Compound & Symmetry & Method & Result \\
\hline
CoCr2Se4 & C2/m & r2SCAN & m$_h$* (∥ b) 0.62 mₑ; m* of holes at 5° from the normal to (001) 0.78 mₑ; effective hole mass along a direction 5° from the a axis 1.6 mₑ \\
C8H12N2O8Zn & P21/c & r2SCAN+rVV10 & m$_h$* (∥ b) 8.9 mₑ; hole eff. mass (4° from c) 12 mₑ \\
K$_3$Ti$_2$Br$_9$ & P2$_1$ & r2SCAN+U+rVV10 & hole eff. mass (2° from c) 6.2 mₑ; hole effective mass at 2 degrees from the direction perpendicular to the bc plane 44 mₑ \\
K2HfBr6 & P21/c & r2SCAN+rVV10 & hole eff. mass (11° from c) 3.9 mₑ; m$_h$* (∥ b) 5.9 mₑ; hole effective mass at 11 degrees from the direction perpendicular to the bc plane 6.1 mₑ \\
Na$_3$Ce$_2$ScS$_6$ & C2/m & r2SCAN & a-axis hole effective mass 27 mₑ; m$_h$* (∥ b) 28 mₑ \\
Sr3Cr2O8 & P1 & r2SCAN+U & hole mass 17° off the (010) normal 3.0 mₑ; effective hole mass along a direction 2° from the a axis 5.9 mₑ; m* of holes at 4° from the normal to (001) 15 mₑ \\
Ge2ClF4 & P1 & r2SCAN & hole effective mass at 18° from the b axis 2.7 mₑ; hole eff. mass (15° from c) 7.8 mₑ; hole effective mass at 16 degrees from the direction perpendicular to the bc plane 31 mₑ \\
NiV$_2$O$_6$ & P4$_2$/mnm & r2SCAN+U & valence-band hole effective mass within the ab plane 2.5 mₑ; effective hole mass along the crystallographic c axis 3.4 mₑ \\
C$_{10}$H$_4$CuN$_5$O$_2$ & P-1 & r2SCAN+rVV10 & hole effective mass m$_h$* at 3° to the [10−1] axis 0.72 mₑ; hole effective mass m$_h$* at 7° to the [1−11] axis 7.2 mₑ; hole effective mass m$_h$* at 20° to the [110] axis 27 mₑ \\
ordered Ba$_2$Sr$_{0.75}$Ca$_{0.25}$WO$_6$ & P-1 & r2SCAN & effective hole mass along a direction 9° from the a axis 3.6 mₑ; m* of holes at 7° from the normal to (001) 10 mₑ; hole effective mass at 7° from the b axis 12 mₑ \\
Cu$_2$PdO$_4$ & P-1 & r2SCAN & hole effective mass m$_h$* at 27° to the [1−10] axis 1.6 mₑ; hole effective mass m$_h$* at 21° to the [11−1] axis 3.0 mₑ; hole eff. mass (9° from c) 10 mₑ \\
Rb3Tl3CdBr8 & R-3m & r2SCAN+rVV10 & valence-band hole effective mass within the ab plane 2.9 mₑ; effective hole mass along the crystallographic c axis 1.0 mₑ \\
Ca$_2$GeP$_2$ & P2$_1$/c & r2SCAN & m* of holes at 8° from the normal to (001) 0.88 mₑ; m$_h$* (∥ b) 2.2 mₑ; effective hole mass along a direction 8° from the a axis 2.3 mₑ \\
CsBr$_4$Cl & I4$_1$/amd & r2SCAN+rVV10 & valence-band hole effective mass within the ab plane 0.26 mₑ; effective hole mass along the crystallographic c axis 26 mₑ \\
CaO$_2$ & Cmcm & r2SCAN & effective hole mass along the crystallographic c axis 1.3 mₑ; m$_h$* (∥ b) 1.5 mₑ; a-axis hole effective mass 2.3 mₑ \\
beta-BaHf(PO$_4$)$_2$ & - & r2SCAN & valence-band hole effective mass within the ab plane 8.0 mₑ; effective hole mass along the crystallographic c axis 4.7 mₑ \\